Computed values

We ran r2SCAN on MoNbCa2O6 in P2_1/c and found that its volume magnetization μ0M is 0.00 T.

When C12H16Br2MnN8 in C2/c is calculated with r2SCAN+rVV10, the volume magnetization μ0M is 0.14 T.